Within GGA-PBEsol, TaCo5Al4 in P4/mmm is found to have a volume of the conventional unit cell of 117.2 Å³ and a number of atoms in the cell of 10.

BaSrMgSbAs in Cmc2₁ was studied in r2SCAN+rVV10, where its unit cell volume equals 663.4 Å³ and its number of formula units Z equals 4.

Mn₂₃V₂O₅₀ in C2/m was studied in r2SCAN+U+rVV10, where its unit-cell volume equals 1576 Å³ and its number of formula units Z equals 2.

hexagonal ZrO was studied in GGA-PBEsol, where its volume of the conventional unit cell (Z = 3) equals 75.65 Å³.